Task: estimate the LDA result for PICl$_{6}$ (No. 113).
Answer: computed smallest valence-to-conduction band gap at the same k-point 2.041 eV

Task: estimate the r2SCAN+rVV10 result for lithium indium tin chloride (LiInSn$_{2}$Cl$_{6}$) (No. 146).
Answer: energy separation between the two highest valence bands 0.68 eV

Task: estimate the r²SCAN result for MnSn intermetallic (No. 198) (on the lattice of MnGe).
Answer: mean NN distance 2.493 Å and average nearest-neighbor distance at the 13-coordinate Sn site 2.756 Å

Q: What does HISS give for a neutral oxygen vacancy defect (5-fold site) in calcium platinum oxide (Ca$_{2}$PtO$_{4}$) (No. 65) (28-atom cell)?
A: The computed maximum gap around the Fermi energy is 3.481 eV and the computed HOMO-LUMO gap is 3.481 eV.

Task: estimate the r²SCAN result for Li$_{4}$NCl (No. 166) (at 300 K).
Answer: lattice thermal conductivity (κ$_{l}$) along [100] 3.8 W m-1 K-1, κ$_{L}$ along b 3.8 W m-1 K-1 and κ$_{ph}$ ∥ c 2.8 W m-1 K-1

Q: What does r²SCAN give for palladium copper antimonide (Pd$_{9}$Cu$_{2}$Sb) (No. 123)?
A: The average partial charge on palladium by Bader partitioning is -0.15 e, the average partial charge on copper by Bader partitioning is 0.30 e and the average partial charge on antimony by Bader partitioning is 0.71 e.

Q: What does HSE06 + SOC give for ThGeS (No. 139)?
A: The relaxation-time-normalized electrical conductivity of the undoped crystal parallel to the a axis at 300 K is 620 ×10¹⁸ per Ω m s, the relaxation-time-normalized electrical conductivity of the undoped crystal parallel to the a axis at 600 K is 580 ×10¹⁸ per Ω m s, the relaxation-time-normalized electrical conductivity of the undoped crystal parallel to the a axis at 900 K is 560 ×10¹⁸ per Ω m s, the undoped electrical conductivity over relaxation time along the c axis at 300 K is 36 ×10¹⁸ per Ω m s, the undoped electrical conductivity over relaxation time along the c axis at 600 K is 35 ×10¹⁸ per Ω m s and the undoped electrical conductivity over relaxation time along the c axis at 900 K is 35 ×10¹⁸ per Ω m s.

Q: What does r²SCAN give for Y6AsP2S3 (C2/m)?
A: The lightness in the CIE L*a*b* color space is 43, the a* (CIELAB colour) is -11, the CIE b* is -20 and the chroma (C*$_{ab}$) is 23.

In the lab, CrSi2 (P6222) shows a work function of 3.78 eV.
Task: estimate the r²SCAN result for C40 chromium disilicide (10-11) (Si termination above CrSi).
Answer: work function 4.77 eV

Task: estimate the r²SCAN result for gold hafnium nitride (AuHf$_{3}$N$_{2}$) (No. 194).
Answer: plasma frequency 4.13 eV, RMS Fermi velocity 4.13 ×10⁵ m/s, resistivity–mean free path product (ρλ) 13.1 ×10⁻¹⁶ Ω m², lowest free-carrier plasma energy 3.83 eV, max. plasma freq. 4.28 eV and figure of merit ρλ along the optimal transport axis 12.3 ×10⁻¹⁶ Ω m²

Q: What does r2SCAN+rVV10 give for F-43m SiC(100) on Fm-3m BaO(100)?
A: The minimum atom–atom distance between film and substrate is 1.24 Å.

Q: What does r2SCAN+rVV10 give for the cubic CdSe(100)/cubic InP(100) interface, fit 2?
A: The d$_{min}$ across the interface is 2.50 Å.

Task: estimate the r²SCAN result for Sr$_{3}$Sn$_{4}$ intermetallic (No. 71).
Answer: plasma frequency 3.19 eV, RMS Fermi velocity 5.68 ×10⁵ m/s, resistivity–mean free path product (ρλ) 28.5 ×10⁻¹⁶ Ω m², lowest free-carrier plasma energy 2.29 eV, max. plasma freq. 4.10 eV and figure of merit ρλ along the optimal transport axis 18.1 ×10⁻¹⁶ Ω m²

Q: What does AM05 give for TaAs (I41md) (+1.5% uniaxial strain along [001])?
A: The lowest zone-center optical phonon frequency (negative if imaginary) is 124.8 cm-1.

Q: What does r2SCAN+rVV10 give for scandium indium sulfide (ScIn$_{3}$S$_{6}$) (No. 146)?
A: The crystallographic density D$_{x}$ is 4.42 g/cm^3, the energy relative to competing phases is 28 meV atom⁻¹ and the E$_{coh}$ is 4.15 eV atom⁻¹.

Q: What does r2SCAN+rVV10 give for sodium samarium terbium telluride (Na$_{3}$Sm$_{2}$TbTe$_{6}$) (No. 12)?
A: The electron band mass is 0.44 m₀.

Q: What does r2SCAN's bands fitted to HSE06's (with spin-orbit coupling) give for La2ScCu3Sb4 (I-42d) (temperature: 300, bands: hse06, doping: 20)?
A: The signed HSE06+SOC energy gap of the underlying bands (negative = overlap) is 0.17 eV.

Q: What does r2SCAN+rVV10 give for C$_{34}$H$_{18}$O$_{20}$Sr$_{5}$ (No. 2)?
A: The nearest-neighbour H–C distance is 1.08 Å, the nearest-neighbour C–O distance is 1.25 Å, the closest C–C contact distance is 1.39 Å and the nearest-neighbour Sr–O distance is 2.47 Å.

Task: estimate the r²SCAN result for protactinium ruthenium phosphide (PaRuP) (No. 187).
Answer: mean imaginary dielectric constant ε₂ due to interband transitions at wavelengths of 800 to 2500 nm 34

Task: estimate the r2SCAN shifted to the HSE06 gap result for cadmium arsenate (No. 14).
Answer: real part of the refractive index for E ∥ b at 589 nm 1.84, refractive index for 589 nm light polarised at an angle of 39° to the a-axis 1.84 and principal refractive index at 589 nm (axis inclined 30° to c) 1.87

Task: estimate the r²SCAN result for scandium aluminum antimonide (Sc$_{5}$AlSb$_{2}$) (No. 140).
Answer: m(Al) -0.04 Bohr magnetons and m(Sb) -0.05 Bohr magnetons

Q: What does r²SCAN give for Nb$_{4}$WRh intermetallic (No. 10)?
A: The reflectance at 450 nm is 58 %, the reflectance at 550 nm is 64 %, the reflectance at 633 nm is 69 % and the reflectance at 650 nm is 69 %.

Task: estimate the r2SCAN + SOC result for p-type conduction in bismuth gallium rhodium sulfide (BiGaRh$_{2}$S$_{6}$) (No. 11) (remark: The undoped crystal's own electrons and holes change the coefficient by 10 μV/K or more up to 10¹⁸ per cm³ at 600 K and up to 10¹⁹ at 900 K, and the second set's often at heavier doping and lower temperature too. Those values hang on the gap, and on giving electrons and holes the same relaxation time. r2SCAN usually makes a gap too narrow. HSE06 gives these bands a gap of 1.55 eV).
Answer: S at carrier concentration 1e+18 cm⁻³ and T = 300 K 548 μV K⁻¹, S at carrier concentration 1e+19 cm⁻³ and T = 300 K 350 μV K⁻¹, S at carrier concentration 1e+20 cm⁻³ and T = 300 K 161 μV K⁻¹ and S at carrier concentration 1e+21 cm⁻³ and T = 300 K 35 μV K⁻¹

Q: What does r2SCAN+rVV10 give for SrAu2BiSb (P21/m)?
A: The lightness in the CIE L*a*b* color space is 75, the a* (CIELAB colour) is 1, the CIE b* is -1 and the chroma (C*$_{ab}$) is 2.